{"formula": "Na2AuSb", "sg": "Cmcm, orthorhombic", "xc": "r2SCAN+rVV10", "convex hull distance ΔE_hull [meV atom⁻¹]": 0.0, "E_coh per atom [eV atom⁻¹]": 2.73, "volumetric mass density [g/cm3]": 6.03, "formation energy E_f calculated with spin–orbit coupling (SOC) [eV atom⁻¹]": -0.505}
{"formula": "Fe2ZrO5", "sg": "Cmcm, orthorhombic", "xc": "r2SCAN+U", "convex hull distance ΔE_hull [meV atom⁻¹]": 72, "volumetric mass density [g/cm3]": 4.73}